DFT results

When SrAgPO₄ (Cmcm, orthorhombic) is calculated with r²SCAN, the unit-cell volume is 394.5 Å³ and the number of atoms in the cell is 28.

When CsBrF₆ (cesium hexafluorobromate) (R-3m, rhombohedral) is calculated with PBEsol+D3(BJ), the unit-cell volume (hexagonal axes) is 420.5 Å³ and the number of atoms in the cell is 24.

When CoGa2O4 (Imma) is calculated with vdW-DF2, the unit-cell volume is 314.4 Å³, the number of formula units Z is 4 and the volume per atom is 11.23 Å³.

We ran r²SCAN on Na3Nb3O6(BO3)2 (Pc) and found that its unit-cell volume (Z = 4) is 944.8 Å³.

When rock-salt aluminum arsenide (Fm-3m, cubic) is calculated with PBE, the unit-cell volume (8 atoms) is 149.4 Å³.

When NiTi₁₁O₂₄ (Immm, orthorhombic) is calculated with HSE06, the unit-cell volume is 731.5 Å³, the number of atoms in the cell is 72 and the volume per atom is 10.16 Å³.

When WGa₂ (P6₃/mmc, hexagonal) is calculated with PBEsol, the unit-cell volume (Z = 4) is 198.9 Å³.

When SnF₄ (tin(IV) fluoride) (I4/mmm, tetragonal) is calculated with r²SCAN, the unit-cell volume is 130.2 Å³ and the number of atoms in the cell is 10.

When Al₄S₄TeSe (Imm2, orthorhombic) is calculated with LDA, the unit-cell volume (20 atoms) is 471.0 Å³.

We ran MS2 on LiSrP (P-6m2, hexagonal) and found that its unit-cell volume (Z = 1) is 67.06 Å³.

When Cs₂NaAlH₆ (Fm-3m, cubic) is calculated with r²SCAN, the unit-cell volume is 634.4 Å³, the number of atoms in the cell is 40 and the volume per atom is 15.86 Å³.

When Ca₅Sb₃F (Pnma, orthorhombic) is calculated with r²SCAN, the unit-cell volume is 1005 Å³ and the number of atoms in the cell is 36.

When CuBiS₂ (R-3m, rhombohedral) is calculated with r²SCAN, the unit-cell volume (hexagonal axes, Z = 3) is 238.1 Å³.

When Mn₆GaSn (P4/mmm, tetragonal) is calculated with MACE-MPA-0 (machine-learned potential) (remark: not the ground state), the unit-cell volume (8 atoms) is 109.6 Å³.

When Rb2MgGeSe4 (C2) is calculated with r2SCAN+rVV10, the unit-cell volume is 507.5 Å³ and the number of atoms in the cell is 16.

When Ba₂In₃Sn (Cm, monoclinic) is calculated with r2SCAN+SOC, the unit-cell volume is 399.5 Å³ and the number of formula units Z is 2.

When CsNaSn₂F₆ (P6₃mc, hexagonal) is calculated with r²SCAN, the unit-cell volume is 479.4 Å³ and the number of formula units Z is 2.

When NaInO (C2/m, monoclinic) is calculated with r²SCAN, the unit-cell volume is 207.0 Å³, the number of formula units Z is 4 and the volume per atom is 17.25 Å³.

We ran SevenNet-l3i5 (machine-learned potential) on KNaTlPO₄ (I-4, tetragonal) and found that its unit-cell volume is 267.6 Å³ and its number of formula units Z is 2.

We ran r2SCAN+rVV10 on Sr₄Bi₃I (Pm-3m, cubic) and found that its unit-cell volume (Z = 1) is 311.3 Å³.

When La₃Sb₂Te (P-3m1, trigonal) is calculated with HSE06, the unit-cell volume (6 atoms) is 207.0 Å³.

When Fr₃Ni₂F₇ (I4/mmm, tetragonal) is calculated with r2SCAN+U, the unit-cell volume (24 atoms) is 428.4 Å³.

When Ca4N4SeS (C2) is calculated with LDA, the unit-cell volume (20 atoms) is 337.0 Å³.

We ran r²SCAN on stannite-type Cu₂CdSiTe₄ and found that its unit-cell volume (16 atoms) is 448.0 Å³.